Simulation summary

Within r²SCAN, orthorhombic Zn3Pt3Sc2Zr (Amm2, orthorhombic) is found to have a density of states within about 0.2 eV of the Fermi level of 0.716 states/eV per atom. tetragonal Al3AgP2Te2 (P-4m2, tetragonal) was studied in HISS, where its hole mass (harmonic mean over directions) equals 0.598 m_e.